Simulation summary

r²SCAN run on S3O7 (space group P1, #1) finished: net moment per formula unit = 0.00 μB
r²SCAN+U run on NaNd2FeO6 (space group P21/c, #14) (remark: 4f moments left out) finished: net moment per formula unit = 0.00 μB
r²SCAN run on Zr3C (space group P3m1) finished: net moment per formula unit = 0.00 μB
r²SCAN+rVV10 run on Na9RhSi6O18 (space group R3c, #161) finished: net moment per formula unit = 0.00 μB
r²SCAN run on ZrCu4Sn (space group F-43m, #216) finished: net moment per formula unit = 0.00 μB
r²SCAN run on Ba3FeBi2O9 (space group P-3m1) (remark: other calculations of this phase find no net moment) finished: net moment per formula unit = 4.48 μB
HSE06+D3 run on P2Te2S (space group R-3m, #166) finished: net moment per formula unit = 0.00 μB
PBEsol run on L21 Ni2MnGa finished: net moment per formula unit = 3.95 μB
PBE run on Ti2RuSn (space group Fm-3m, #225) finished: net moment per formula unit = 0.00 μB
r²SCAN run on CsFe3Sb5 (space group P6/mmm) (remark: the magnetic order is undecided) finished: net moment per formula unit = 8.07 μB
r²SCAN run on MgN2 (space group I4/mmm) (remark: the magnetic order is undecided) finished: net moment per formula unit = 0.77 μB
LDA run on HfCoNiSi2 (space group I-4m2, #119) finished: net moment per formula unit = 0.11 μB
r²SCAN run on NaRh(CN)2 (space group Cm, #8) finished: net moment per formula unit = 0.00 μB
r²SCAN run on LuCd2F7 (space group Aem2, #39) finished: net moment per formula unit = 0.00 μB
r²SCAN run on Sr2CoAu2O6 (space group I4/mmm, #139) finished: net moment per formula unit = 0.00 μB
HSE06 run on LaFeSnN (space group P4/nmm, #129) (remark: another spin order may be lower) finished: net moment per formula unit = 2.43 μB
r²SCAN run on OsO2Cl (space group Cmcm, #63) finished: net moment per formula unit = 0.00 μB
r²SCAN+rVV10 run on Cs2P4S11 (space group P1, #1) finished: net moment per formula unit = 0.00 μB
PBEsol run on Ti4HF7 (space group P-43m, #215) (remark: another spin order may be lower) finished: net moment per formula unit = 8.00 μB
r²SCAN run on TbAl2 (terbium dialuminide) (space group Fd-3m, #227) (remark: 4f moments left out) finished: net moment per formula unit = 0.00 μB
r²SCAN+rVV10 run on Sc2WTe5 (space group C2/m) finished: net moment per formula unit = 0.00 μB
r²SCAN run on ZnPdScF7 (space group C2221, #20) finished: net moment per formula unit = 0.00 μB
r²SCAN run on Bi2MnTe4 (manganese bismuth telluride) (space group R-3m, #166) finished: net moment per formula unit = 0.00 μB
r²SCAN run on Zr3TaGa2N2 (space group P3m1, #156) finished: net moment per formula unit = 0.00 μB
r²SCAN run on CaLaPtAuAs2 (space group Pmma, #51) finished: net moment per formula unit = 0.00 μB
r²SCAN run on Sc3C2Br (space group P-3m1) finished: net moment per formula unit = 0.00 μB
r²SCAN run on Zr2Bi (space group I4/mmm, #139) finished: net moment per formula unit = 0.00 μB
r²SCAN run on InNb3O6 (space group Cmcm, #63) finished: net moment per formula unit = 0.00 μB
r²SCAN run on Ta2C (ditantalum carbide) (space group Pbcn, #60) finished: net moment per formula unit = 0.00 μB
r²SCAN+D4 run on SiS2OF6 (space group P1, #1) finished: net moment per formula unit = 0.00 μB
HSE06 run on Rb2RhF6 (space group P-3m1, #164) (remark: other calculations of this phase find no net moment) finished: net moment per formula unit = 1.00 μB
r²SCAN+rVV10 run on Mg3SeS2 (space group Immm, #71) finished: net moment per formula unit = 0.00 μB